compound & space group & theory & result \\
\hline
monoclinic Au3CuSn4 & P2/m & PBE & unit cell volume (Z = 1) 181.9 Å³ \\
monoclinic Pb3AtBr5 & C2/m & r2SCAN+rVV10 & unit cell volume 1409 Å³; number of formula units Z 4 \\
orthorhombic LaYZnGa & Imm2 & r2SCAN & unit cell volume (8 atoms) 198.3 Å³ \\
tetragonal CoNi4Si10 & I4/m & GFN1-xTB (tight binding) & unit cell volume (30 atoms) 451.1 Å³; volume per atom 15.04 Å³ \\
L10 AuPd & - & WC & unit cell volume (2 atoms) 31.70 Å³; volume per atom 15.85 Å³ \\
rhombohedral K3Be2F8 & R-3m & r2SCAN & unit cell volume (hexagonal axes) 542.1 Å³; number of atoms in the cell 39 \\
orthorhombic BAl2P3 & Immm & HSE03 & unit cell volume (12 atoms) 166.5 Å³ \\
orthorhombic KBiHf2O6 & Pmm2 & PBEsol & unit cell volume 138.9 Å³; number of atoms in the cell 10 \\